Formula, Symmetry, Case, Functional, Remark, Result
PdCo₃GeSi₃, No. 146, (0001)-plane biaxial strain: +1%, PBE, -, strain component in the direction normal to (0001) -0.787 %
CsNaMnI4, I222, -, r2SCAN+U+rVV10, -, crystal density 3.82 g cm⁻³; formation energy ΔE_cp relative to the most competing phases 58 meV atom⁻¹
Sr₂YH₇, No. 44, -, r2SCAN+rVV10, -, magnetic moment per atom 0.00 μB/atom
ZnCl2, I4/mcm, -, HSE06, -, calculated smallest direct gap 5.76 eV
LuBiSe3, C2/m, -, r2SCAN+rVV10, -, calculated smallest direct gap 1.58 eV
KScCl₂F₂(001), No. 123, alternative slab cut, r2SCAN, may be polar, E_surf 1.36 J m-2
potassium hydrogen carbonate (KHCO₃), No. 1, -, "r2SCAN, of the electrons alone, at long wavelengths", -, refractive index (RI) 1.472; linear birefringence 0.167
YLuTa2O8, P2, -, PBEsol, -, a 5.065 angstrom; b-axis lattice constant 5.379 angstrom; lattice parameter c 5.244 angstrom
Mo5SiSb2, I4/mcm, (110) surface, r2SCAN, perhaps lowered by a distortion, E_surf 1.20 J m-2
CaHf2TaN5, Cm, -, PBEsol, -, crystal density 9.28 g cm⁻³
osmium diselenide (OsSe₂), No. 136, -, r2SCAN, -, "near-Fermi-level density of states (DOS, window half-width ≈ 0.2 eV) 0.330 states/eV per atom"
ordered Zr₀.₅Ti₀.₅FeSb, No. 115, -, r2SCAN+rVV10, the magnetic order is undecided, maximum local moment m_max 1.90 Bohr magnetons; magnetization 0.00 T; modulus of the electron spin polarization P(E_F) 0.0 %